Simulation summary

Conduction electrons in HW (P63/mmc) was studied in r2SCAN+SOC (remark: The undoped crystal's own electrons and holes change the coefficient by 10 μV/K or more up to 10²¹ per cm³ at 300 K, up to 10²¹ at 600 K and up to 10²¹ at 900 K, and the second set's often at heavier doping and lower temperature too. Those values, of which some even have their sign reversed, hang on the overlap, and on giving electrons and holes the same relaxation time. r2SCAN can close a real gap), where its Seebeck coefficient at 900 K (doping 1e+18 per cm³) equals 3 μV/K, its Seebeck coefficient at 900 K (doping 1e+19 per cm³) equals 3 μV/K, its Seebeck coefficient at 900 K (doping 1e+20 per cm³) equals 2 μV/K and its Seebeck coefficient at 900 K (doping 1e+21 per cm³) equals 0 μV/K.

AuPPt5 (P4/mmm) was studied in r2SCAN, where its elastic constant (C11) equals 291 GPa, its elastic constant (C12) equals 246 GPa, its elastic constant (C13) equals 175 GPa, its elastic constant (C33) equals 308 GPa, its elastic constant (C44) equals 37.8 GPa and its elastic constant (C66) equals 130 GPa.

F as an interstitial at the interface of C49-TiSi2(010) on Si(001) (1.69×10¹⁴ per cm²) was studied in r2SCAN (remark: another sort of site lies lower; a lone dopant may differ; an idealized interface; this method failed its lab check), where its electron barrier equals 0.43 eV and its hole barrier equals 0.35 eV.

Within r2SCAN, TlPu(SO4)2 (C2/m) is found to have an energy above hull of 0.0 meV/atom, a cohesive energy of 4.77 eV/atom, a density of 5.47 g/cm³ and a formation energy with spin-orbit coupling of -1.909 eV/atom.

FeLaMnO6Sr (Cm) was studied in HSE06, where its theoretical band gap equals 2.52 eV.

Sb3Y3Zr2 (P63/mcm) was studied in PBEsol, where its shear modulus equals 54 GPa and its Young's modulus equals 134 GPa.

Within r2SCAN, the (011) facet of Cu3Ir (Pnma) is found to have a surface energy of 2.02 J/m2.

Within HSE06, Ag2Al2GeO6 (C2/m) is found to have a theoretical least direct gap of 3.07 eV and a theoretical band gap with spin-orbit coupling of 2.99 eV.

Within r2SCAN+rVV10, the (001) facet of Hg10PbRuS8Se4 (P1) is found to have a surface energy of 0.36 J/m2.

Within DD-RSH-CAM, a C_O center in rock-salt BaO (Fm-3m) (remark: further charges may be stable) is found to have a transition level above valence band (+4/0) of 3.10 eV, a transition level below conduction band (+4/0) of 1.48 eV, a transition level above valence band (0/-1) of 3.78 eV, a transition level below conduction band (0/-1) of 0.81 eV, a transition level above valence band (-1/-2) of 4.48 eV and a transition level below conduction band (-1/-2) of 0.10 eV.

GaNOZn (Pmc21) was studied in r2SCAN (remark: signs depend on the cell's orientation), where its electrons' part of the Pockels coefficient (r13) equals 2.56 pm/V, its electrons' part of the Pockels coefficient (r51) equals 2.53 pm/V, its electrons' part of the Pockels coefficient (r33) equals 0.98 pm/V, its electrons' part of the Pockels coefficient (r23) equals 0.43 pm/V and its electrons' part of the Pockels coefficient (r42) equals 0.42 pm/V.

Within r2SCAN, NbNi5 (P-62m) is found to have a lowest optical phonon at the zone centre (negative if imaginary) of 149.8 cm⁻¹.

C9H12N4S2 (Fdd2) was studied in r2SCAN+rVV10 shifted to the HSE06 gap, where its refractive index at long wavelengths equals 1.83, its electronic permittivity equals 3.37, its refractive index at 589 nm equals 1.89, its birefringence at long wavelengths equals 0.286, its birefringence at 589 nm equals 0.335 and its Abbe number equals 21.

Within r2SCAN, CdPb4Se2Te3 (R3m) is found to have an electron effective mass of 0.19 m_e.

Within HSE06+SOC, holes in BaMgO2 (P3121) (remark: The holes are so heavy that they may hop rather than move in bands, which the calculation assumes) is found to have a Seebeck coefficient at 600 K (doping 1e+18 per cm³) of 832 μV/K, a Seebeck coefficient at 600 K (doping 1e+19 per cm³) of 633 μV/K, a Seebeck coefficient at 600 K (doping 1e+20 per cm³) of 435 μV/K and a Seebeck coefficient at 600 K (doping 1e+21 per cm³) of 237 μV/K.

Within HSE06, Mn5Al (P4/mmm) (remark: doubtful) is found to have a magnetic moment of 1.75 μB/atom.